DFT results

We ran r²SCAN on HgCrIO6 (space group P312) and found that its 5d orbital population per Hg atom (occupied states) is 9.9, its normalized first moment of the occupied Hg 5d projected density of states about the VBM is -5.49 eV, its 3d orbital population per Cr atom (occupied states) is 4.0, its normalized first moment of the occupied Cr 3d projected density of states about the VBM is -2.01 eV, its 5p orbital population per I atom (occupied states) is 1.5 and its normalized first moment of the occupied I 5p projected density of states about the VBM is -7.44 eV.
When LaAgSn (space group P63/mmc) is calculated with r²SCAN, the 5s orbital population per Sn atom (occupied states) is 1.4, the EF-referenced center of mass of the occupied Sn 5s partial DOS is -7.50 eV, the 5p orbital population per Sn atom (occupied states) is 3.3 and the EF-referenced center of mass of the occupied Sn 5p partial DOS is -1.90 eV.
When Lu2ReB6 (space group Pbam) is calculated with r²SCAN, the 5d orbital population per Lu atom (occupied states) is 2.2, the EF-referenced center of mass of the occupied Lu 5d partial DOS is -3.84 eV, the 4f orbital population per Lu atom (occupied states) is 14, the EF-referenced center of mass of the occupied Lu 4f partial DOS is -3.89 eV, the 5d orbital population per Re atom (occupied states) is 5.7 and the EF-referenced center of mass of the occupied Re 5d partial DOS is -2.76 eV.
When Mg2Pt2In (space group C2/c) is calculated with r²SCAN, the 5d orbital population per Pt atom (occupied states) is 9.3, the EF-referenced center of mass of the occupied Pt 5d partial DOS is -3.39 eV, the 5s orbital population per In atom (occupied states) is 1.4, the EF-referenced center of mass of the occupied In 5s partial DOS is -6.12 eV, the 5p orbital population per In atom (occupied states) is 2.7 and the EF-referenced center of mass of the occupied In 5p partial DOS is -3.51 eV.
When ScZrRuPd (space group F-43m) is calculated with r²SCAN, the 3d orbital population per Sc atom (occupied states) is 1.7, the EF-referenced center of mass of the occupied Sc 3d partial DOS is -2.54 eV, the 4d orbital population per Zr atom (occupied states) is 2.9, the EF-referenced center of mass of the occupied Zr 4d partial DOS is -2.78 eV, the 4d orbital population per Ru atom (occupied states) is 7.5 and the EF-referenced center of mass of the occupied Ru 4d partial DOS is -2.39 eV.
We ran r²SCAN on TiNbMoAl (space group F-43m) and found that its 3p orbital population per Al atom (occupied states) is 2.4 and its EF-referenced center of mass of the occupied Al 3p partial DOS is -2.68 eV.
We ran r²SCAN on Ca6RhAu5 (space group Immm) and found that its 4d orbital population per Rh atom (occupied states) is 9.0, its EF-referenced center of mass of the occupied Rh 4d partial DOS is -1.56 eV, its 5d orbital population per Au atom (occupied states) is 9.8 and its EF-referenced center of mass of the occupied Au 5d partial DOS is -4.79 eV.
When Rb4CuAuP2 (space group C2/m) is calculated with r2SCAN+rVV10, the 3p orbital population per P atom (occupied states) is 4.6 and the normalized first moment of the occupied P 3p projected density of states about the VBM is -1.71 eV.
We ran r²SCAN on Ba3CaRh2O9 (space group C2/c) and found that its 5p orbital population per Ba atom (occupied states) is 5.9, its EF-referenced center of mass of the occupied Ba 5p partial DOS is -11.69 eV, its 4d orbital population per Rh atom (occupied states) is 6.7, its EF-referenced center of mass of the occupied Rh 4d partial DOS is -4.46 eV, its 2p orbital population per O atom (occupied states) is 5.1 and its EF-referenced center of mass of the occupied O 2p partial DOS is -2.92 eV.
When TiFe5 (space group Cmmm) is calculated with r²SCAN, the 3d orbital population per Ti atom (occupied states) is 3.0, the EF-referenced center of mass of the occupied Ti 3d partial DOS is -2.12 eV, the 3d orbital population per Fe atom (occupied states) is 6.8 and the EF-referenced center of mass of the occupied Fe 3d partial DOS is -2.28 eV.
When Y5As4P (space group I4/m) is calculated with r²SCAN, the 4d orbital population per Y atom (occupied states) is 1.9, the 4s orbital population per As atom (occupied states) is 1.5, the EF-referenced center of mass of the occupied As 4s partial DOS is -10.33 eV, the 4p orbital population per As atom (occupied states) is 4.0, the EF-referenced center of mass of the occupied As 4p partial DOS is -2.24 eV and the 3p orbital population per P atom (occupied states) is 4.0.
When CoRuIr2O8 (space group Cmmm) is calculated with r2SCAN+U, the 2p orbital population per O atom (occupied states) is 4.9 and the EF-referenced center of mass of the occupied O 2p partial DOS is -4.77 eV.